First-principles data

formula, space group, functional, remark, result
Ba2EuBiO6, "Fm-3m, No. 225", r2SCAN+rVV10, the magnetic order is undecided, maximum local moment m_max 5.88 μ_B; saturation magnetization 0.00 T; E(lowest non-FM order) − E(FM) 0.0 meV per magnetic atom
BiCuSe2, Pnma, Boltzmann equation in r2SCAN+rVV10, -, "average lattice thermal conductivity at 300 K from the Boltzmann transport equation with r2SCAN 1.49 W/(m·K); lattice thermal conductivity along the least conductive direction at 300 K (BTE, r2SCAN) 0.78 W/(m·K); κph anisotropy ratio (max/min, 300 K, r2SCAN-BTE) 2.83"